Ti2CoNiPt2Zn2 (space group P-4m2)
functional: DFT (r2SCAN)
maximum sphere-projected spin moment: 1.63 μB

Cs2PtTe2 (space group Immm)
functional: r²SCAN+rVV10
mean atomic volume: 37.5 Å3/atom

Rh2CoSn (space group I4/mmm)
functional: DFT (r2SCAN)
1D u$_{rms}$(Rh) at 298 K: 0.073 Å
1D u$_{rms}$(Co) at 298 K: 0.075 Å
1D u$_{rms}$(Sn) at 298 K: 0.070 Å

monoclinic Tl$_2$Hg$_3$S$_4$ (space group C2/c)
functional: MS2
a-axis lattice constant: 11.698 Å
b: 6.697 Å
length of lattice vector c: 13.173 Å
β angle: 114.75 deg